1. ZrV in Cmmm: r2SCAN (remark: doubtful) volume of the conventional unit cell (Z = 2) 75.61 Å³
2. BaN6 in Fddd: HISS cell volume V 969.1 Å³, number of formula units Z 8
3. In5GaAs4Sb2 in C222: r2SCAN cell volume V (24 atoms) 710.3 Å³
4. CaLa3NiPd11 in Fmm2: r2SCAN volume of the conventional unit cell 1148 Å³, number of formula units Z 4
5. PCl₂ in P-1: PET-OMAD-S+D3(BJ) (machine-learned potential) volume of the conventional unit cell (6 atoms) 146.8 Å³
6. ZnHfO₃ in Pnma: r2SCAN volume of the unit cell (Z = 4) 225.8 Å³
7. LiCuHgSnTe₄ in I-4: r2SCAN unit-cell volume 505.3 Å³, number of formula units Z 2, volume per atom 31.58 Å³
8. SiGe in Pmm2: GFN1-xTB (tight binding) cell volume 185.2 Å³, number of formula units Z 4
9. wurtzite aluminum phosphide in P6₃mc: PBE+D3 volume of the unit cell 82.42 Å³, number of atoms in the cell 4
10. Ti₆SiSn₂ in P-62m: HSE06 unit cell volume 159.1 Å³, number of atoms in the cell 9, volume per atom 17.68 Å³
11. Zr₅Sn₃ in P6₃/mcm: r2SCAN conventional cell volume 364.5 Å³, number of atoms in the cell 16
12. B2 ruthenium aluminide: LDA conventional cell volume 25.94 Å³, number of formula units Z 1
13. HgMg₂CdTe₄ in Cm: PET-OMat-S (machine-learned potential) unit cell volume 568.7 Å³, number of formula units Z 2, volume per atom 35.54 Å³
14. RuNi5 in Cmmm: PET-OMat-S (machine-learned potential) unit cell volume (Z = 2) 135.9 Å³, volume per atom 11.32 Å³
15. CaAs₂O₆ in C2/m: LDA unit cell volume 249.7 Å³, number of atoms in the cell 18
16. inverse spinel cobalt gallate in Imma: AM05 unit cell volume 284.5 Å³, number of formula units Z 4, volume per atom 10.16 Å³
17. Zn₂WMoN₄ in P-6m2: r2SCAN unit-cell volume 78.84 Å³, number of formula units Z 1
18. AuO in P4₂/mmc: r2SCAN+D4 unit cell volume (4 atoms) 60.04 Å³
19. CaGaSb₂ in P2₁/c: r2SCAN cell volume V (16 atoms) 455.8 Å³
20. MgWMoO₇ in R3m: r2SCAN cell volume (hexagonal axes) 629.1 Å³, number of formula units Z 3
21. CsAuS₃ in C2/c: r2SCAN cell volume (20 atoms) 602.0 Å³
22. MgZnSi2O6 in C2/c: PBEsol cell volume V 437.8 Å³, number of formula units Z 4
23. SrZrO₃ (strontium zirconate) in Imma: PET-OMat-S (machine-learned potential) volume of the conventional unit cell 283.9 Å³, number of formula units Z 4
24. IO₃ (diiodine hexaoxide) in P-1: r2SCAN+rVV10 unit cell volume (Z = 4) 214.4 Å³